First-principles data

compound	symmetry	case	method	result
Ho3AsSeS	Imm2	-	r²SCAN+rVV10	minimum plasma energy over polarizations 4.79 eV; ratio of the two largest principal plasma energies (smaller/larger) 0.94; solar-weighted absorptance of a planar surface 41 %; luminous transmittance in daylight (10 nm film) 83 %; −ε′/ε″ (633 nm) 0.97; reflectance (633 nm) 46 %
C17H50Br	P1	-	DFT (r2SCAN)	minimum plasma energy over polarizations 0.00 eV; ratio of the two largest principal plasma energies (smaller/larger) 0.13; solar-weighted absorptance of a planar surface 81 %; luminous transmittance in daylight (10 nm film) 98 %; −ε′/ε″ (633 nm) 0.00; reflectance (633 nm) 23 %
Cu7S3Cl4	R3	-	DFT (r2SCAN)	minimum plasma energy over polarizations 1.78 eV; ratio of the two largest principal plasma energies (smaller/larger) 0.70; solar-weighted absorptance of a planar surface 66 %; luminous transmittance in daylight (200 nm film) 8 %; −ε′/ε″ (555 nm) 0.00; reflectance (555 nm) 10 %
intermetallic MgPdSn	F-43m	-	DFT (r2SCAN)	minimum plasma energy over polarizations 7.58 eV; ratio of the two largest principal plasma energies (smaller/larger) 1; solar-weighted absorptance of a planar surface 20 %; luminous transmittance in daylight (10 nm film) 68 %; −ε′/ε″ (633 nm) 4.43; reflectance (633 nm) 89 %
Rb3AgAu3	Imm2	-	DFT (r2SCAN)	minimum plasma energy over polarizations 0.95 eV; ratio of the two largest principal plasma energies (smaller/larger) 0.49; solar-weighted absorptance of a planar surface 66 %; −ε′/ε″ (1064 nm) 0.00; reflectance (1064 nm) 17 %; reflectance contrast between polarisations at 1064 nm 23 points
intermetallic CaYZn4	Imm2	wavelength: 633, thickness: 10	DFT (r2SCAN)	minimum plasma energy over polarizations 3.95 eV; ratio of the two largest principal plasma energies (smaller/larger) 0.85; reflectance (633 nm) 71 %; −ε′/ε″ (633 nm) 0.94; L* colour parameter 83; CIE a* 5